Computed values

K3SrNi2F9 (P-3m1, No. 164)
functional: r2SCAN+U
electron occupation of the 3p subshell per potassium atom: 6.0
normalized first moment of the occupied K 3p projected density of states about the VBM: -10.98 eV
electron occupation of the 3d subshell per nickel atom: 8.1
normalized first moment of the occupied Ni 3d projected density of states about the VBM: -1.35 eV
electron occupation of the 2p subshell per fluorine atom: 5.8
normalized first moment of the occupied F 2p projected density of states about the VBM: -2.36 eV

UTeF (P-6m2)
functional: r2SCAN meta-GGA
electron occupation of the 5p subshell per tellurium atom: 4.4
centre of gravity of the occupied Te 5p states with respect to the Fermi energy: -3.09 eV
electron occupation of the 2p subshell per fluorine atom: 5.5
centre of gravity of the occupied F 2p states with respect to the Fermi energy: -7.29 eV

antiperovskite Lu3InN
functional: r2SCAN meta-GGA
electron occupation of the 5d subshell per lutetium atom: 1.9
centre of gravity of the occupied Lu 5d states with respect to the Fermi energy: -2.86 eV
electron occupation of the 4f subshell per lutetium atom: 14
centre of gravity of the occupied Lu 4f states with respect to the Fermi energy: -5.32 eV
electron occupation of the 5s subshell per indium atom: 1.0
centre of gravity of the occupied In 5s states with respect to the Fermi energy: -6.51 eV

SrRuO3 (monostrontium ruthenate) (R-3c, No. 167)
functional: r2SCAN meta-GGA
electron occupation of the 4d subshell per ruthenium atom: 5.9
centre of gravity of the occupied Ru 4d states with respect to the Fermi energy: -4.17 eV
electron occupation of the 2p subshell per oxygen atom: 5.0
centre of gravity of the occupied O 2p states with respect to the Fermi energy: -4.47 eV

U2Os3Si5 (C2/c, No. 15)
functional: r2SCAN meta-GGA
electron occupation of the 6d subshell per uranium atom: 2.9
centre of gravity of the occupied U 6d states with respect to the Fermi energy: -3.47 eV
electron occupation of the 5f subshell per uranium atom: 2.9
centre of gravity of the occupied U 5f states with respect to the Fermi energy: -0.73 eV
electron occupation of the 5d subshell per osmium atom: 7.1
centre of gravity of the occupied Os 5d states with respect to the Fermi energy: -3.12 eV

Cs3LaU2Se9 (P-3m1, No. 164)
functional: r2SCAN+rVV10
electron occupation of the 5f subshell per uranium atom: 2.9
normalized first moment of the occupied U 5f projected density of states about the VBM: -1.56 eV
electron occupation of the 4p subshell per selenium atom: 4.4
normalized first moment of the occupied Se 4p projected density of states about the VBM: -2.00 eV

Ni2InS3 (Pc, No. 7)
functional: r2SCAN meta-GGA
electron occupation of the 3d subshell per nickel atom: 8.6
centre of gravity of the occupied Ni 3d states with respect to the Fermi energy: -2.33 eV
electron occupation of the 5s subshell per indium atom: 1.0
centre of gravity of the occupied In 5s states with respect to the Fermi energy: -7.30 eV
electron occupation of the 5p subshell per indium atom: 1.6
electron occupation of the 3p subshell per sulfur atom: 4.7

Nb4PtC2 (Cmcm, No. 63)
functional: r2SCAN meta-GGA
electron occupation of the 4d subshell per niobium atom: 4.0
centre of gravity of the occupied Nb 4d states with respect to the Fermi energy: -3.19 eV
electron occupation of the 5d subshell per platinum atom: 8.8
centre of gravity of the occupied Pt 5d states with respect to the Fermi energy: -4.21 eV
electron occupation of the 2p subshell per carbon atom: 3.2
centre of gravity of the occupied C 2p states with respect to the Fermi energy: -4.28 eV